| formula | symmetry | theory | result |
|---|---|---|---|
| NaLiPaSe3 | P2_1/m, no. 11 | r2SCAN+rVV10 | electron mass (at 5° from a) 15 m_e; electron mass (along b) 31 m_e |
| Cu16Ga15WSe24S8 | P1, no. 1 | r2SCAN meta-GGA | density 5.43 g/cm³; energy above competing phases 52 meV/atom; cohesive energy 3.64 eV/atom |